Simulation summary

crystal	symmetry	method	remark	result
orthorhombic Bi₃Hf₄Sb₅	Fmm2	PBEsol	-	cell volume (Z = 4) 1177 Å³
orthorhombic Mo₃WNb	Cmcm	GAM	-	unit cell volume 323.7 Å³; number of formula units Z 4; volume per atom 16.18 Å³
FrPtIO6	P312	r2SCAN	-	cell volume (Z = 1) 164.3 Å³
AlN	Fm-3m	r2SCAN	-	cell volume 65.64 Å³; number of formula units Z 4
tetragonal Bi₂LuO₄Br	P4/mmm	r2SCAN+rVV10	-	volume of the unit cell (Z = 1) 135.0 Å³
tetragonal NiFeZr₆	I4/mmm	MACE-MPA-0 (machine-learned potential)	-	conventional cell volume 313.9 Å³; number of atoms in the cell 16
Nb5Ge3	I4/mcm	r2SCAN	-	cell volume 533.4 Å³; number of atoms in the cell 32
tetragonal Cu₂AsF	P-4m2	PBEsol	-	unit cell volume 58.53 Å³; number of atoms in the cell 4; volume per atom 14.63 Å³
VFe2Pd6	Fmmm	r2SCAN	doubtful	unit cell volume 513.3 Å³; number of atoms in the cell 36; volume per atom 14.26 Å³
Mg2Be3SSe4	R3m	r2SCAN	-	cell volume V (hexagonal axes) 599.4 Å³; number of atoms in the cell 30
cubic VGe₃	Pm-3n	PBEsol	-	unit-cell volume 126.0 Å³; number of atoms in the cell 8
monoclinic MgSn₄PbSe₆	P2/m	r2SCAN	-	cell volume V (Z = 1) 321.0 Å³
monoclinic ordered Sc₀.₆In₀.₄N	C2/m	PET-OMAD-S (machine-learned potential)	-	unit cell volume (20 atoms) 234.1 Å³; volume per atom 11.71 Å³
CaMgSn2O6	R3	rigid-ion Morse (force field)	-	unit cell volume (hexagonal axes, Z = 3) 371.7 Å³; volume per atom 12.39 Å³
GaCrO3	R3c	MACE-MPA-0 (machine-learned potential)	-	unit cell volume (hexagonal axes) 304.7 Å³; number of formula units Z 6; volume per atom 10.16 Å³
tetragonal VTaCu₆Te₈	P-4m2	LDA+U	-	cell volume V 387.6 Å³; number of atoms in the cell 16